Calculated properties

formula	symmetry	functional	remark	result
Cu₆Ga₂BiSb	P-6m2, #187	BLYP	doubtful	mean density of states in a window of roughly ±0.2 eV centred on EF 0.414 states/eV per atom
Ti₂PdNiZn₂In₂	P-4m2, #115	MS-PBEl	-	mean density of states in a window of roughly ±0.2 eV centred on EF 0.466 states/eV per atom
CaYSi₂	Amm2, #38	BEEF-vdW	-	mean density of states in a window of roughly ±0.2 eV centred on EF 0.568 states/eV per atom; average vF 3.376 10⁵ m/s
CoRu7	Fm-3m	PBEsol	-	mean density of states in a window of roughly ±0.2 eV centred on EF 0.987 states/eV per atom; VRH shear modulus G 213.9 GPa; Hill-averaged Young's modulus 528.7 GPa; second-order elastic constant C11 538.1 GPa; second-order elastic constant C12 230.8 GPa; second-order elastic constant C44 267.1 GPa